1. RuLaGe (No. 14): r2SCAN cell volume 260.6 Å³, number of formula units Z 4
2. MgCu₂SiSe₃S (No. 8): r²SCAN+rVV10 cell volume V (16 atoms) 332.2 Å³
3. NbTaSi₃As (No. 8): HSE06 volume of the unit cell (Z = 2) 199.0 Å³
4. NaCu3Mn4O12 (Im-3): r2SCAN volume of the conventional unit cell 363.6 Å³, number of formula units Z 2, volume per atom 9.090 Å³
5. YZnPb (P63/mmc): r²SCAN+SOC volume of the unit cell 287.4 Å³, number of formula units Z 4
6. HfAuCd2 (F-43m): PBEsol unit-cell volume 303.0 Å³, number of formula units Z 4
7. AlCaSi (No. 129): PET-OMat-S (machine-learned potential) volume of the unit cell 127.2 Å³, number of atoms in the cell 6, volume per atom 21.20 Å³
8. Nb₅Hf₁₁N₁₆ (No. 8): r2SCAN unit cell volume (Z = 2) 758.4 Å³, volume per atom 11.85 Å³